| formula | symmetry | theory | conventional cell volume (Z = 1) [Å³] |
|---|---|---|---|
| tetragonal Al$_{4}$AuSi | P4/mmm | PET-OMat-S (machine-learned potential) | 109.1 |